At the PBE+D3(BJ) level, hexagonal AuGaSeTe (space group P-6m2) shows a unit cell volume (8 atoms) of 223.8 Å³. At the r2SCAN level, triclinic Pr4Sc5Rh7O24 (space group P1) shows a conventional cell volume of 458.4 Å³ and a number of atoms in the cell of 40. According to PBEsol, chalcopyrite AgAlTe2 has a unit-cell volume (16 atoms) of 478.6 Å³. At the PET-OMAD-S (machine-learned potential) level, Pb3Hg2Se2Te3 (space group R3m) shows a conventional cell volume (hexagonal axes) of 865.0 Å³ and a number of atoms in the cell of 30. At the PBEsol level, hexagonal CsMgI3 (space group P63/mmc) shows a unit cell volume (Z = 2) of 383.6 Å³ and a volume per atom of 38.36 Å³. According to N12, Cs3In2I5 (space group C2/m) has a cell volume V of 1036 Å³ and a number of atoms in the cell of 20. At the rMS-RPBEl level, tetragonal HfTiIn (space group P4/nmm) shows a volume of the unit cell (6 atoms) of 127.8 Å³. According to MACE-MPA-0+D3(BJ) (machine-learned potential), monoclinic Ge3Si3N8 (space group Pm) has a unit cell volume (14 atoms) of 159.7 Å³ and a volume per atom of 11.40 Å³. At the r2SCAN level, orthorhombic Hf2CuAg (space group Cmm2) shows a cell volume (Z = 2) of 144.2 Å³ and a volume per atom of 18.02 Å³. According to PBEsol+D3(BJ), tetragonal MgZnO2 (space group P4/mmm) has a unit cell volume (4 atoms) of 37.40 Å³. According to r2SCAN+rVV10, trigonal AlGe2HTe (space group P3m1) has a unit cell volume of 117.8 Å³ and a number of formula units Z of 1. At the r2SCAN+rVV10 level, SnGeO4 (space group P-421m) shows a cell volume of 127.0 Å³ and a number of formula units Z of 2. According to r2SCAN+U, Fr2Cu3NiF10 (space group P-1) has a cell volume (16 atoms) of 253.8 Å³. According to r2SCAN, orthorhombic Cd2O(CO3) (space group Pnma) has a unit cell volume (28 atoms) of 362.3 Å³. At the MS-PBEl level, cubic Li7AgO4 (space group P-43m) shows a unit-cell volume of 112.3 Å³ and a number of atoms in the cell of 12. At the r2SCAN level, KZnBi2 (space group I4/mmm) shows a cell volume (16 atoms) of 534.4 Å³ and a volume per atom of 33.40 Å³. At the PET-OMat-S (machine-learned potential) level, CrFeIr4Ge2 (space group R-3m) shows a unit-cell volume (hexagonal axes, Z = 3) of 346.2 Å³. According to r2SCAN+rVV10, monoclinic HgThMoSe6 (space group Pc) has a conventional cell volume (Z = 4) of 907.2 Å³ and a volume per atom of 25.20 Å³. According to PET-OMat-S (machine-learned potential), cubic Hf3NbO8 (space group Pm-3m) has a unit cell volume (Z = 1) of 130.0 Å³. At the PBEsol level, LaCdSi (space group P63/mmc) shows a unit cell volume of 144.4 Å³ and a number of atoms in the cell of 6. At the PBEsol level, Cd3SnS2Te2 (space group P4/mmm) shows a unit cell volume of 196.5 Å³ and a number of formula units Z of 1. At the r2SCAN+D3(BJ) level, monoclinic C4Se6 (space group P21/c) shows a volume of the conventional unit cell (20 atoms) of 443.2 Å³. According to HISS, monoclinic SrMoO3 (space group C2/m) has a unit-cell volume of 244.2 Å³ and a number of formula units Z of 4. According to r2SCAN-L, YbAs (space group Fm-3m) has a cell volume V (8 atoms) of 194.8 Å³. According to PBEsol, orthorhombic Ba2Ag3P (space group Pmm2) has a conventional cell volume of 161.4 Å³ and a number of formula units Z of 1. At the LDA level, SiGe (space group R-3m) shows a unit cell volume (hexagonal axes) of 251.3 Å³ and a number of formula units Z of 6. At the SevenNet-0 (machine-learned potential) level, ZrHfSiO6 (space group P2) shows a conventional cell volume of 191.0 Å³ and a number of formula units Z of 1. According to BEEF-vdW, Y2Cu2Al (space group Cmmm) has a volume of the conventional unit cell (Z = 2) of 205.8 Å³. At the r2SCAN+rVV10 level, Na2LaGdTe4 (space group P2/m) shows a unit cell volume of 263.1 Å³ and a number of atoms in the cell of 8. According to r2SCAN+rVV10, NbVS2Se2 (space group P-3m1) has a cell volume V (6 atoms) of 119.9 Å³ and a volume per atom of 19.98 Å³. At the PBEsol level, rhombohedral Fe3Ni3O8 (space group R-3m) (remark: doubtful) shows a volume of the conventional unit cell (hexagonal axes) of 386.2 Å³, a number of atoms in the cell of 42 and a volume per atom of 9.196 Å³. At the r2SCAN level, D022 VAl3 shows a unit cell volume of 115.3 Å³ and a number of formula units Z of 2.